Crystal, Symmetry, Theory, Remark, Energy of mixing from ScNi4Au and ScPt4Au in the F-43m structure [meV/atom]
ScNiPt3Au, R3m, DFT-r2SCAN, doubtful: the cell and its end members may not have kept one structure, -64.00